Calculated properties

Crystal  Symmetry  Case  Method  Remark  Result
CePdIn  P-62m  -  DFT-r2SCAN  -  nearest neighbours (Pd–In) 2.80 Å; nearest neighbours (Ce–Pd) 3.09 Å
intermetallic Fe2MnGa  Fm-3m  -  B3LYP  -  formation energy -0.01 eV per atom
GaAlB3N5  R3m  -  DFT (LDA)  -  hole mass (harmonic mean over directions) 0.981 m_e
Cr4N (chromium nitride)  Fdd2  (010) surface plane, 6.9 Å thin film  DFT-PBEsol  -  mean distance to the nearest neighbour 1.889 Å; distance between the film's outermost nuclei 5.718 Å; shortest distance between two atoms 1.826 Å
Al3As2CuTe2  P-4m2  -  DD-RSH-CAM with spin-orbit coupling  -  calculated excess of the least direct gap over the band gap by DD-RSH-CAM 0.00 eV
ordered In0.5Ga0.5S  C2  -  DFT-PBEsol  -  mean distance from Ga to its 4 nearest neighbours 2.294 Å
amorphous As13Ge10Se53.1Te23.9  -  -  a learned potential  -  density 4.545 g/cm³; number density 30.613 atoms/nm³; mean coordination 2.355
CdGaON  Pca21  -  DFT-r2SCAN  -  mean Bader charge (Cd) 1.15 e; mean Bader charge (Ga) 1.71 e; mean Bader charge (O) -1.28 e; mean Bader charge (N) -1.59 e
intermetallic Sc2Ni3Cu  P6_3/mmc  -  DFT-r2SCAN  -  elastic constant (C11) 234 GPa; elastic constant (C12) 89.9 GPa; elastic constant (C13) 105 GPa; elastic constant (C33) 242 GPa; elastic constant (C44) 41.4 GPa
HfVSe2Te2  P-3m1  -  PBEsol+DMFT  -  largest lasting moment of a d shell in the paramagnet 1.512 μB; largest instantaneous moment of a d shell 2.213 μB; mass enhancement of the quasiparticles 2.381
Ac2CdMnO6  C2/m  -  r²SCAN+U  -  energy above hull 0.0 meV/atom; density 8.84 g/cm³; formation energy with spin-orbit coupling -2.790 eV/atom
Lu2CuO4 (lutetium copper oxide)  Cmce  keeping the La2CuO4 lattice  DFT-HSE06  -  density of states within about 0.4 eV of the Fermi level 0.141 states/eV per atom
TaNi6In  P4/mmm  -  DFT-r2SCAN  -  reflectance (450 nm) 57 %; reflectance (550 nm) 61 %; reflectance (633 nm) 68 %; reflectance (650 nm) 69 %
RhBiSe  P213  at 3 GPa  PBEsol+DMFT  -  largest lasting moment of a d shell in the paramagnet 0.002 μB; largest instantaneous moment of a d shell 1.157 μB
intermetallic Ta5Mn4Ru  P4/mmm  -  DFT-r2SCAN  metallic, and in good metals electrons carry most of the heat  bulk over shear modulus 2.06; longitudinal sound speed 5.51 km/s; transverse sound speed 2.99 km/s; mean sound speed 3.34 km/s; Debye temperature 408 K; minimum lattice thermal conductivity 1.1 W/(m K)
Ca2BiF2 (calcium bismuth fluoride)  I4/mmm  -  DFT-r2SCAN  -  colour CIELAB (L*) 84; colour CIELAB (a*) -15; colour CIELAB (b*) 57; colour CIELAB (C*) 60